First-principles data

SrRh2As2 (space group I4/mmm) / r²SCAN / rms displacement at 298 K (Sr, c): 0.117 Å / rms displacement at 298 K (Sr, perpendicular to c): 0.101 Å / rms displacement at 298 K (Rh, c): 0.126 Å / rms displacement at 298 K (Rh, perpendicular to c): 0.074 Å / rms displacement at 298 K (As, c): 0.102 Å / rms displacement at 298 K (As, perpendicular to c): 0.091 Å
triclinic C12H22N2O2S2 (space group P-1) / r²SCAN+rVV10 / rms displacement at 298 K (C, a): 0.158 Å / rms displacement at 298 K (C, b): 0.179 Å / rms displacement at 298 K (C, c): 0.149 Å / rms displacement at 298 K (H, a): 0.223 Å / rms displacement at 298 K (H, b): 0.247 Å / rms displacement at 298 K (H, c): 0.222 Å
tetragonal CuCdF4 (space group I4/mcm) / r²SCAN / rms displacement at 298 K (Cu, c): 0.079 Å / rms displacement at 298 K (Cu, perpendicular to c): 0.096 Å / rms displacement at 298 K (Cd, c): 0.086 Å / rms displacement at 298 K (Cd, perpendicular to c): 0.082 Å / rms displacement at 298 K (F, c): 0.115 Å / rms displacement at 298 K (F, perpendicular to c): 0.109 Å
orthorhombic CoInGaO4 (space group Imma) / r²SCAN+U / rms displacement at 298 K (Ga, a): 0.061 Å / rms displacement at 298 K (Ga, b): 0.065 Å / rms displacement at 298 K (Ga, c): 0.063 Å / rms displacement at 298 K (O, a): 0.073 Å / rms displacement at 298 K (O, b): 0.073 Å / rms displacement at 298 K (O, c): 0.073 Å
orthorhombic Gd3NbO7 (space group Pnma) / r²SCAN / rms displacement at 298 K (O, a): 0.081 Å / rms displacement at 298 K (O, b): 0.092 Å / rms displacement at 298 K (O, c): 0.110 Å
orthorhombic La2CuTiS5 (space group Cmc2_1) / r²SCAN / rms displacement at 298 K (Ti, a): 0.089 Å / rms displacement at 298 K (Ti, b): 0.082 Å / rms displacement at 298 K (Ti, c): 0.085 Å / rms displacement at 298 K (S, a): 0.083 Å / rms displacement at 298 K (S, b): 0.084 Å / rms displacement at 298 K (S, c): 0.089 Å
orthorhombic PbHo2S4 (space group Pnma) / r²SCAN / rms displacement at 298 K (Pb, a): 0.169 Å / rms displacement at 298 K (Pb, b): 0.179 Å / rms displacement at 298 K (Pb, c): 0.151 Å / rms displacement at 298 K (Ho, a): 0.101 Å / rms displacement at 298 K (Ho, b): 0.083 Å / rms displacement at 298 K (Ho, c): 0.094 Å
BiB2O4(OH) (space group P31) / r²SCAN / rms displacement at 298 K (Bi, c): 0.096 Å / rms displacement at 298 K (Bi, perpendicular to c): 0.089 Å / rms displacement at 298 K (H, c): 0.154 Å / rms displacement at 298 K (H, perpendicular to c): 0.149 Å / rms displacement at 298 K (B, c): 0.079 Å / rms displacement at 298 K (B, perpendicular to c): 0.075 Å
monoclinic LiSr2ReN4 (space group P2_1/m) / r²SCAN / rms displacement at 298 K (Li, a): 0.108 Å / rms displacement at 298 K (Li, b): 0.095 Å / rms displacement at 298 K (Li, c): 0.145 Å / rms displacement at 298 K (Sr, a): 0.080 Å / rms displacement at 298 K (Sr, b): 0.104 Å / rms displacement at 298 K (Sr, c): 0.076 Å
trigonal Zr2N2S (space group P-3m1) / r²SCAN / rms displacement at 298 K (Zr, c): 0.059 Å / rms displacement at 298 K (Zr, perpendicular to c): 0.057 Å / rms displacement at 298 K (N, c): 0.066 Å / rms displacement at 298 K (N, perpendicular to c): 0.068 Å / rms displacement at 298 K (S, c): 0.069 Å / rms displacement at 298 K (S, perpendicular to c): 0.078 Å
monoclinic Sr2AgBiO6 (space group P2_1/c) / r²SCAN / rms displacement at 298 K (Bi, a): 0.075 Å / rms displacement at 298 K (Bi, b): 0.066 Å / rms displacement at 298 K (Bi, c): 0.079 Å / rms displacement at 298 K (O, a): 0.102 Å / rms displacement at 298 K (O, b): 0.100 Å / rms displacement at 298 K (O, c): 0.108 Å
6H-perovskite Ba3TiIr2O9 / r²SCAN / rms displacement at 298 K (O, c): 0.082 Å / rms displacement at 298 K (O, perpendicular to c): 0.083 Å
hexagonal Mo2Ga2C (space group P6_3/mmc) / r²SCAN / rms displacement at 298 K (Mo, c): 0.055 Å / rms displacement at 298 K (Mo, perpendicular to c): 0.053 Å / rms displacement at 298 K (Ga, c): 0.060 Å / rms displacement at 298 K (Ga, perpendicular to c): 0.105 Å / rms displacement at 298 K (C, c): 0.068 Å / rms displacement at 298 K (C, perpendicular to c): 0.063 Å
tetragonal AgAlSiTe4 (space group I-4) / r²SCAN+rVV10 / rms displacement at 298 K (Ag, c): 0.150 Å / rms displacement at 298 K (Ag, perpendicular to c): 0.148 Å / rms displacement at 298 K (Al, c): 0.113 Å / rms displacement at 298 K (Al, perpendicular to c): 0.122 Å / rms displacement at 298 K (Si, c): 0.105 Å / rms displacement at 298 K (Si, perpendicular to c): 0.107 Å
orthorhombic La3B2N4 (space group Immm) / r²SCAN / rms displacement at 298 K (La, a): 0.067 Å / rms displacement at 298 K (La, b): 0.065 Å / rms displacement at 298 K (La, c): 0.064 Å / rms displacement at 298 K (B, a): 0.076 Å / rms displacement at 298 K (B, b): 0.064 Å / rms displacement at 298 K (B, c): 0.066 Å
LaBS3 (space group Pna21) / r²SCAN / rms displacement at 298 K (La, a): 0.102 Å / rms displacement at 298 K (La, b): 0.098 Å / rms displacement at 298 K (La, c): 0.089 Å / rms displacement at 298 K (B, a): 0.109 Å / rms displacement at 298 K (B, b): 0.097 Å / rms displacement at 298 K (B, c): 0.099 Å
tetragonal AlVSbO6 (space group P4_2nm) / r²SCAN+U / rms displacement at 298 K (O, c): 0.058 Å / rms displacement at 298 K (O, perpendicular to c): 0.067 Å
monoclinic LiAuF4 (space group C2/c) / r²SCAN / rms displacement at 298 K (F, a): 0.132 Å / rms displacement at 298 K (F, b): 0.147 Å / rms displacement at 298 K (F, c): 0.136 Å
monoclinic RbAgZrSeS2 (space group P2_1/m) / r²SCAN+rVV10 / rms displacement at 298 K (Rb, a): 0.134 Å / rms displacement at 298 K (Rb, b): 0.123 Å / rms displacement at 298 K (Rb, c): 0.146 Å / rms displacement at 298 K (Ag, a): 0.156 Å / rms displacement at 298 K (Ag, b): 0.119 Å / rms displacement at 298 K (Ag, c): 0.128 Å
tetragonal Ba3In2O5Se (space group P4/mmm) / r²SCAN / rms displacement at 298 K (Se, c): 0.156 Å / rms displacement at 298 K (Se, perpendicular to c): 0.097 Å
mückeite (BiCuNiS3) / r²SCAN / rms displacement at 298 K (Ni, a): 0.097 Å / rms displacement at 298 K (Ni, b): 0.091 Å / rms displacement at 298 K (Ni, c): 0.092 Å / rms displacement at 298 K (S, a): 0.103 Å / rms displacement at 298 K (S, b): 0.097 Å / rms displacement at 298 K (S, c): 0.094 Å
tetragonal RbLiS (space group P4/nmm) / r²SCAN / rms displacement at 298 K (Rb, c): 0.139 Å / rms displacement at 298 K (Rb, perpendicular to c): 0.132 Å / rms displacement at 298 K (Li, c): 0.138 Å / rms displacement at 298 K (Li, perpendicular to c): 0.137 Å / rms displacement at 298 K (S, c): 0.123 Å / rms displacement at 298 K (S, perpendicular to c): 0.107 Å
NaCuO (space group I4/mmm) / r²SCAN / rms displacement at 298 K (Na, c): 0.106 Å / rms displacement at 298 K (Na, perpendicular to c): 0.116 Å / rms displacement at 298 K (Cu, c): 0.118 Å / rms displacement at 298 K (Cu, perpendicular to c): 0.099 Å / rms displacement at 298 K (O, c): 0.114 Å / rms displacement at 298 K (O, perpendicular to c): 0.094 Å
hexagonal Dy3NiGaS7 (space group P6_3) / r²SCAN / rms displacement at 298 K (S, c): 0.087 Å / rms displacement at 298 K (S, perpendicular to c): 0.088 Å